[r²SCAN+rVV10] K3TeF in Pm-3m: magnetic moment per atom = 0.00 Bohr magnetons per atom
[r²SCAN] SrB8O7N4 in C2: magnetic moment per atom = 0.00 Bohr magnetons per atom